According to HSE06 + spin-orbit coupling, electrons in CuP3O8 (space group C2/m) has a S (900 K, doping 1e+18 cm⁻³) of -602 uV/K, a S (900 K, doping 1e+19 cm⁻³) of -405 uV/K, a S (900 K, doping 1e+20 cm⁻³) of -220 uV/K and a S (900 K, doping 1e+21 cm⁻³) of -100 uV/K.

According to HSE06 + spin-orbit coupling, free carriers (electrons) in SnAu4P10 (space group R3m) has a S (900 K, doping 1e+18 cm⁻³) of -14 uV/K, a S (900 K, doping 1e+19 cm⁻³) of -21 uV/K and a S (900 K, doping 1e+20 cm⁻³) of -70 uV/K.

According to HSE06 + spin-orbit coupling, hole carriers in Sn2IF3 (space group Cmcm) has a S (900 K, doping 1e+18 cm⁻³) of 687 uV/K, a S (900 K, doping 1e+19 cm⁻³) of 490 uV/K, a S (900 K, doping 1e+20 cm⁻³) of 303 uV/K and a S (900 K, doping 1e+21 cm⁻³) of 162 uV/K.

According to r2SCAN + spin-orbit coupling, hole carriers in SnAg2SiTe4 (space group Fmm2) (remark: The undoped crystal's own electrons and holes change the coefficient by 10 μV/K or more up to 10¹⁸ per cm³ at 600 K and up to 10¹⁹ at 900 K, and the second set's often at heavier doping and lower temperature too. Those values, of which some even have their sign reversed, hang on the gap, and on giving electrons and holes the same relaxation time. r2SCAN usually makes a gap too narrow. HSE06 gives these bands a gap of 0.70 eV) has a S (900 K, doping 1e+18 cm⁻³) of -19 uV/K, a S (900 K, doping 1e+19 cm⁻³) of 286 uV/K, a S (900 K, doping 1e+20 cm⁻³) of 287 uV/K and a S (900 K, doping 1e+21 cm⁻³) of 121 uV/K.

At the HSE06 + spin-orbit coupling level, free carriers (electrons) in Al2GeSe (space group I-42d) shows a S (900 K, doping 1e+18 cm⁻³) of -610 uV/K, a S (900 K, doping 1e+19 cm⁻³) of -413 uV/K, a S (900 K, doping 1e+20 cm⁻³) of -226 uV/K and a S (900 K, doping 1e+21 cm⁻³) of -93 uV/K.

According to r2SCAN + spin-orbit coupling, hole carriers in Sr2Sb2O2S3 (space group C2/m) has a S (900 K, doping 1e+18 cm⁻³) of 636 uV/K, a S (900 K, doping 1e+19 cm⁻³) of 441 uV/K, a S (900 K, doping 1e+20 cm⁻³) of 253 uV/K and a S (900 K, doping 1e+21 cm⁻³) of 103 uV/K.

At the r2SCAN + spin-orbit coupling level, free carriers (electrons) in HgAg2GeTe2S2 (space group Fmm2) (remark: The undoped crystal's own electrons and holes change the coefficient by 10 μV/K or more up to 10¹⁸ per cm³ at 300 K, up to 10¹⁹ at 600 K and up to 10²⁰ at 900 K, and the second set's often at heavier doping and lower temperature too. Those values hang on the overlap, and on giving electrons and holes the same relaxation time. r2SCAN can close a real gap. HSE06 gives these bands a gap of 0.43 eV) shows a S (900 K, doping 1e+18 cm⁻³) of -50 uV/K, a S (900 K, doping 1e+19 cm⁻³) of -69 uV/K and a S (900 K, doping 1e+20 cm⁻³) of -126 uV/K.

According to r2SCAN + spin-orbit coupling, holes in MgGa2SnAs4 (space group I-42m) (remark: The undoped crystal's own electrons and holes change the coefficient by 10 μV/K or more up to 10¹⁸ per cm³ at 900 K, and the second set's often at heavier doping and lower temperature too. Those values hang on the gap, and on giving electrons and holes the same relaxation time. r2SCAN usually makes a gap too narrow. HSE06 gives these bands a gap of 1.10 eV) has a S (900 K, doping 1e+18 cm⁻³) of 502 uV/K, a S (900 K, doping 1e+19 cm⁻³) of 454 uV/K, a S (900 K, doping 1e+20 cm⁻³) of 267 uV/K and a S (900 K, doping 1e+21 cm⁻³) of 119 uV/K.

According to r2SCAN + spin-orbit coupling, free carriers (electrons) in PdP2 (space group C2/c) (remark: The undoped crystal's own electrons and holes change the coefficient by 10 μV/K or more up to 10¹⁸ per cm³ at 600 K and up to 10¹⁹ at 900 K, and the second set's often at heavier doping and lower temperature too. Those values hang on the gap, and on giving electrons and holes the same relaxation time. r2SCAN usually makes a gap too narrow. HSE06 gives these bands a gap of 0.99 eV) has a S (900 K, doping 1e+18 cm⁻³) of -164 uV/K, a S (900 K, doping 1e+19 cm⁻³) of -313 uV/K, a S (900 K, doping 1e+20 cm⁻³) of -267 uV/K and a S (900 K, doping 1e+21 cm⁻³) of -117 uV/K.

At the HSE06 + spin-orbit coupling level, hole carriers in Si2BAs (space group I-42d) shows a S (900 K, doping 1e+18 cm⁻³) of 93 uV/K, a S (900 K, doping 1e+19 cm⁻³) of 403 uV/K, a S (900 K, doping 1e+20 cm⁻³) of 264 uV/K and a S (900 K, doping 1e+21 cm⁻³) of 109 uV/K.

At the HSE06 + spin-orbit coupling level, hole carriers in WZ InP shows a S (900 K, doping 1e+18 cm⁻³) of 658 uV/K, a S (900 K, doping 1e+19 cm⁻³) of 460 uV/K, a S (900 K, doping 1e+20 cm⁻³) of 270 uV/K and a S (900 K, doping 1e+21 cm⁻³) of 114 uV/K.

According to r2SCAN + spin-orbit coupling, electrons in LiMg2Ga (space group Fm-3m) (remark: The undoped crystal's own electrons and holes change the coefficient by 10 μV/K or more up to 10²¹ per cm³ at 300 K, up to 10²¹ at 600 K and up to 10²¹ at 900 K, and the second set's often at heavier doping and lower temperature too. Those values hang on the overlap, and on giving electrons and holes the same relaxation time. r2SCAN can close a real gap. HSE06 gives these bands no gap) has a S (900 K, doping 1e+18 cm⁻³) of -3 uV/K, a S (900 K, doping 1e+19 cm⁻³) of -3 uV/K, a S (900 K, doping 1e+20 cm⁻³) of -4 uV/K and a S (900 K, doping 1e+21 cm⁻³) of -13 uV/K.